Computed values

PET-OMat-S (machine-learned potential) predicts that the neutral point defect v$_\text{K}$ in K$_{2}$TeI$_{4}$ (space group #139) (28-atom cell, from the pure elements) has a formation enthalpy of 2.7 eV.